Simulation summary

Compound, Space group, Theory, Result
tetragonal La3AsP2, I4/mmm, r²SCAN+rVV10, bulk modulus B0 76 GPa
tetragonal BaCa3S4, P4/mmm, r²SCAN+rVV10, average electron effective mass 0.46 m₀
Na2SnTe4, P21/c, r2SCAN, formation energy per atom -0.56 eV atom⁻¹
tetragonal Ba4In2Te2Se5, P4/mbm, r²SCAN+rVV10, pressure coefficient of the band gap dE_g/dP -33.7 meV/GPa; computed V(dE_g/dV) 1.13 eV; computed dE_g^dir/d ln V 1.12 eV; bulk modulus 33.6 GPa